Computed values

When UIr3B2 (uranium iridium boride) (P6/mmm, No. 191) is calculated with r²SCAN, the TDDFT absorption depth at 30.4 nm is 14.6 nm, the TDDFT absorption depth at 58.4 nm is 5.3 nm, the R(30.4 nm) from TDDFT is 2.6 % and the R(58.4 nm) from TDDFT is 20.8 %.

When TiMoN2 (titanium molybdenum nitride) (Pmmn, No. 59) is calculated with r²SCAN, the TDDFT absorption depth at 30.4 nm is 11.1 nm, the TDDFT absorption depth at 58.4 nm is 4.8 nm, the R(30.4 nm) from TDDFT is 1.23 % and the R(58.4 nm) from TDDFT is 23.3 %.